formula  symmetry  theory  g(E$_{F}$) [per eV per atom]
orthorhombic Ca$_{4}$IrGa$_{3}$  Pmm2  DFT-r2SCAN  0.55
orthorhombic ZnMnHfS$_{4}$  Imma  DFT-r2SCAN  0.040
AgIn2Ga2  P4/mbm  DFT-r2SCAN  0.39
Y4CuBi  P21/m  DFT-r2SCAN  0.62
NaAmO2  I41/amd  DFT-r2SCAN  0.39
monoclinic ordered Ba$_{3}$AsI$_{0.5}$Br$_{1.5}$  C2/m  r²SCAN+rVV10  0.36
trigonal Mg$_{3}$Ni$_{2}$Rh  P-3m1  DFT-r2SCAN  0.19
Cu3As  Pm-3m  DFT-r2SCAN  0.28
tetragonal Sc$_{2}$TiPt$_{9}$  P4/mmm  DFT-r2SCAN  0.55
La6Ge2Bi  Immm  DFT-r2SCAN  0.72
CaMg4Ga  Pmma  DFT-r2SCAN  0.35
hexagonal Sc$_{3}$RuIn$_{3}$Ge$_{2}$  P-62m  DFT-r2SCAN  0.30
orthorhombic Rh$_{4}$SnAs$_{3}$  Imm2  DFT-r2SCAN  0.36
monoclinic Cu$_{2}$Si  C2/m  DFT-r2SCAN  0.27
triclinic AlGe  P-1  DFT-r2SCAN  0.020
orthorhombic Pt$_{3}$Sn$_{2}$Bi  Cmcm  DFT-r2SCAN  0.39
rhombohedral Co$_{2}$RhIr$_{3}$  R-3m  DFT-r2SCAN  1.09
monoclinic Ti$_{4}$V$_{3}$  P2$_{1}$/m  DFT-r2SCAN  0.87
orthorhombic WNiB$_{2}$  Pnma  DFT-r2SCAN  0.22
hexagonal Hf$_{9}$Mo$_{4}$Ge  P6$_{3}$/mmc  DFT-r2SCAN  0.57
Ta4CoAl  P4/mcc  DFT-r2SCAN  0.89
hexagonal Hf$_{4}$InC$_{3}$  P6$_{3}$/mmc  DFT-r2SCAN  0.19
hexagonal ZrCu$_{5}$  P6/mmm  DFT-r2SCAN  0.93
tetragonal Sc$_{2}$MgPt$_{9}$  P4/mmm  DFT-r2SCAN  0.78